formula & space group & method & result \\
\hline
Cs$_{2}$NbBr$_{6}$ & #12 & PBEsol & volume of the unit cell (18 atoms) 601.9 Å³; volume per atom 33.44 Å³ \\
GeSi$_{3}$ & #10 & MACE-MPA-0 (machine-learned potential) & unit-cell volume (8 atoms) 169.8 Å³; volume per atom 21.22 Å³ \\
SnZrSi$_{2}$O$_{8}$ & #47 & r2SCAN & unit cell volume (12 atoms) 124.0 Å³ \\
BaCoNiSb$_{2}$ & #119 & PBEsol & volume of the conventional unit cell (10 atoms) 220.2 Å³ \\
B5PAsSb3 & R3m & PBEsol & volume of the unit cell (hexagonal axes) 470.5 Å³; number of formula units Z 3; volume per atom 15.68 Å³ \\
C$_{12}$H$_{10}$CuN$_{4}$O$_{4}$ & #14 & r²SCAN+rVV10 & cell volume V 598.3 Å³; number of formula units Z 2 \\
TaI$_{4}$ & #124 & PBEsol & unit cell volume 440.2 Å³; number of formula units Z 2 \\
Rh$_{7}$Si$_{6}$Te$_{8}$ & #14 & r²SCAN+rVV10 & volume of the conventional unit cell (Z = 2) 819.4 Å³ \\
KAu2SbSe4 & I-42m & rev-vdW-DF2 & unit cell volume (16 atoms) 431.2 Å³; volume per atom 26.95 Å³ \\
Zr$_{3}$MnCuAs$_{4}$ & #186 & r2SCAN & volume of the conventional unit cell 343.3 Å³; number of atoms in the cell 18; volume per atom 19.07 Å³ \\
KCrF3 & C2/m & r²SCAN+U & unit cell volume 291.2 Å³; number of atoms in the cell 20; volume per atom 14.56 Å³ \\
Sn5Se7 & C2/m & r²SCAN+rVV10 & unit cell volume (24 atoms) 643.9 Å³ \\
Ta$_{3}$Ge$_{4}$Si$_{2}$ & #21 & r2SCAN & cell volume 279.0 Å³; number of atoms in the cell 18 \\
Cd2ZnSe2S & Imm2 & r²SCAN+rVV10 & cell volume V 300.7 Å³; number of formula units Z 2 \\
Sb$_{2}$S$_{2}$Te & #139 & r2SCAN & volume of the unit cell 256.8 Å³; number of formula units Z 2; volume per atom 25.68 Å³ \\
LiMgPdSn & #216 & LDA & cell volume V 256.4 Å³; number of formula units Z 4 \\